crystal  space group  theory  result
CaInVF<sub>6</sub>  P312, No. 149  r2SCAN  unit cell volume (9 atoms) 159.3 Å³; volume per atom 17.70 Å³
ZrTaC<sub>2</sub>  P4/mmm, No. 123  PET-OMAD-S (machine-learned potential)  conventional cell volume 46.82 Å³; number of formula units Z 1; volume per atom 11.70 Å³
BeZn3S3Se  P3m1  PET-OMat-S (machine-learned potential)  unit cell volume (8 atoms) 156.7 Å³
Cu<sub>8</sub>PdPt  P4/m, No. 83  MACE-MPA-0 (machine-learned potential)  volume of the unit cell (Z = 1) 127.8 Å³
NiCo  Pm-3m, No. 221  r²SCAN+rVV10  cell volume V 21.72 Å³; number of atoms in the cell 2
Ba5Ta2O10  Cm  r2SCAN  unit cell volume 556.6 Å³; number of formula units Z 2
Na<sub>4</sub>HgP<sub>2</sub>  R-3m, No. 166  PET-OMAD-S (machine-learned potential)  unit-cell volume (hexagonal axes) 544.1 Å³; number of atoms in the cell 21
Cs<sub>2</sub>GeSe<sub>3</sub>  C2/m, No. 12  HSE06+D3  volume of the unit cell (24 atoms) 857.3 Å³
BaSrSn<sub>2</sub>  Pmc2<sub>1</sub>, No. 26  r2SCAN  cell volume V 298.5 Å³; number of formula units Z 2
Y3Sb2Te  Immm  r²SCAN+rVV10  unit-cell volume 352.2 Å³; number of formula units Z 2
CuBiSF<sub>2</sub>  Cmcm, No. 63  PBEsol  conventional cell volume 348.1 Å³; number of formula units Z 4; volume per atom 17.40 Å³
Ti<sub>2</sub>HfCN<sub>2</sub>  I4/mmm, No. 139  r2SCAN  cell volume V (12 atoms) 126.7 Å³
TiS5  Cmcm  r²SCAN+D3(BJ)  unit cell volume 483.2 Å³; number of atoms in the cell 24; volume per atom 20.13 Å³
LuWB<sub>4</sub>  Pbam, No. 55  r2SCAN  unit-cell volume (Z = 4) 246.0 Å³
AcBiTe  Pnma, No. 62  r2SCAN  unit cell volume 432.6 Å³; number of formula units Z 4
BaPbH<sub>6</sub>  R-3m, No. 166  MACE-MPA-0 (machine-learned potential)  conventional cell volume (hexagonal axes) 337.3 Å³; number of atoms in the cell 24; volume per atom 14.05 Å³
B3 AlP  -  r2SCAN  volume of the unit cell (8 atoms) 163.9 Å³; volume per atom 20.48 Å³
Mg4Hg3O7  R-3m  PBE  unit cell volume (hexagonal axes, 42 atoms) 495.6 Å³
Ruddlesden-Popper Sr<sub>2</sub>TiO<sub>4</sub>  I4/mmm, No. 139  PBEsol  cell volume V (Z = 2) 188.4 Å³
CaYPt<sub>2</sub>  Fm-3m, No. 225  PBEsol  volume of the unit cell 323.5 Å³; number of formula units Z 4; volume per atom 20.22 Å³
BiCd<sub>2</sub>AuS<sub>4</sub>  Cmmm, No. 65  r2SCAN  cell volume V (16 atoms) 339.4 Å³
C<sub>4</sub>H<sub>6</sub>Cl<sub>10</sub>Ge<sub>4</sub>  P-1, No. 2  r²SCAN+D3(BJ)  volume of the conventional unit cell (24 atoms) 465.1 Å³
Ni<sub>2</sub>MnReO<sub>6</sub>  R3, No. 146  r2SCAN  unit cell volume (hexagonal axes) 300.3 Å³; number of formula units Z 3
alpha-cristobalite-like CO2  P41212  PET-OMAD-S+D3(BJ) (machine-learned potential)  volume of the unit cell (12 atoms) 89.35 Å³; volume per atom 7.446 Å³
Be<sub>2</sub>ZnHg<sub>5</sub>S<sub>8</sub>  C2, No. 5  r2SCAN  unit-cell volume 693.8 Å³; number of formula units Z 2
BaCa2Bi2  P-3m1  r²SCANh  volume of the unit cell 203.9 Å³; number of formula units Z 1
TiNb  Pm-3m, No. 221  MACE-MPA-0 (machine-learned potential)  conventional cell volume (Z = 1) 35.20 Å³
Sc<sub>6</sub>WO<sub>12</sub>  R-3, No. 148  MACE-MPA-0 (machine-learned potential)  volume of the unit cell (hexagonal axes, Z = 3) 669.4 Å³
MgFe<sub>6</sub>Ge<sub>4</sub>  R-3m, No. 166  SevenNet-l3i5 (machine-learned potential)  cell volume V (hexagonal axes, Z = 3) 438.5 Å³
CuTcN2  P-6m2  r2SCAN  unit cell volume 42.08 Å³; number of atoms in the cell 4
LaAgSb<sub>2</sub>  P4/nmm, No. 129  PBEsol  volume of the conventional unit cell (8 atoms) 204.2 Å³
GaAlN2  Pca21  r2SCAN  cell volume V (16 atoms) 174.4 Å³; volume per atom 10.90 Å³